First-principles data

crystal	symmetry	theory	remark	net magnetic moment [μB per formula unit]
Ba3Hf2MoO9	C2/m	r²SCAN+U	-	0.00
inverse Heusler Mn2CoSi	F-43m	LDA	-	2.98
EuCo4P3	P4/mmm	PBEsol+U	another spin order may be lower	7.02
CeRuAsO	P4/nmm	PBEsol+U+SOC	-	0.61